DFT results

Cu2AuVSe4 (P-42m) (temperature: 600, bands: hse06, carriers: holes, doping: 19) was studied in derived from AMSET without the carriers' screening of phonons (r2SCAN's bands fitted to HSE06's, with spin-orbit coupling), and from the phonons' Boltzmann equation (r2SCAN), where its peak p-type ZT at 600 K with the lattice thermal conductivity scaled from 300 K equals 1.10.